Computed values

* RuRb2Br4F2 (C2/m): r2SCAN+rVV10 magnetic moment 0.00 μB per atom
* SnFe5Sc2B2 (P4/mbm): r2SCAN magnetic moment 0.00 μB per atom
* Y2Si2O7 (yttrium pyrosilicate) (Fd-3m): r2SCAN magnetic moment 0.00 μB per atom
* FeMnSe4 (P2/m): r2SCAN+rVV10 magnetic moment 0.52 μB per atom
* VZrSe4 (C2/m): r2SCAN magnetic moment 0.19 μB per atom
* CoRh5 (P4/mmm): MS1 magnetic moment 0.06 μB per atom
* Nb2NiS4 (Pnnm): r2SCAN magnetic moment 0.00 μB per atom
* In3ZnNd (I4mm): r2SCAN magnetic moment 0.70 μB per atom
* Ca3Fe2O5F2 (I4/mmm): PBEsol magnetic moment 0.55 μB per atom
* ordered Ta0.75Nb0.25VO5 (Pm): r2SCAN magnetic moment 0.00 μB per atom
* Pt2CoSc4 (R-3m): r2SCAN magnetic moment 0.00 μB per atom
* Fe-langasite Sr3Fe3Si2NbO14, spins up-up-down: PBEsol+U magnetic moment 0.22 μB per atom
* PuRb2O2Br4 (C2/m): r2SCAN+rVV10 magnetic moment 0.22 μB per atom
* Cu6Ca5O12 (P2/c): r2SCAN+U magnetic moment 0.00 μB per atom
* Al2MnTi (P4/mmm): SOGGA magnetic moment 0.65 μB per atom
* CoMo2Ti3 (P4/mmm): r2SCAN magnetic moment 0.04 μB per atom
* NiCo2B2 (C2/m): r2SCAN magnetic moment 0.00 μB per atom
* InBi3Te6 (Cm): r2SCAN+rVV10 magnetic moment 0.00 μB per atom
* C15H11Br2MnN3 (C2/c): r2SCAN+rVV10 magnetic moment 0.00 μB per atom
* RhIr2Fe (I4/mmm), (100) facet, 5.7 Å film: PBEsol magnetic moment 0.78 μB per atom
* U2CeSe6 (C2/m): r2SCAN+rVV10 magnetic moment 0.00 μB per atom
* GaCoLaN (P4/nmm): r2SCAN magnetic moment 0.00 μB per atom
* Cs4LiSn8TeI2Cl17 (P1): HSEsol magnetic moment 0.00 μB per atom
* CsRbMn2Cl6 (P63/mmc): r2SCAN+U+rVV10 magnetic moment 0.00 μB per atom
* SnVSb (Fmmm): r2SCAN magnetic moment 0.00 μB per atom
* Ni6CoMo (Amm2): r2SCAN magnetic moment 0.33 μB per atom
* SnSr4O5 (P21/c): r2SCAN magnetic moment 0.00 μB per atom
* W2O3 (ditungsten trioxide) (R-3c): r2SCAN magnetic moment 0.00 μB per atom
* ErRbS2 (R-3m), at 2 GPa: SOGGA magnetic moment 0.75 μB per atom
* AgBa (Pnma): r2SCAN magnetic moment 0.00 μB per atom
* MoSrF6 (P312), -0.8% biaxial strain in the (11-20) plane: AM05 magnetic moment 0.25 μB per atom
* Ag2CuHF6 (Pmn21): r2SCAN magnetic moment 0.00 μB per atom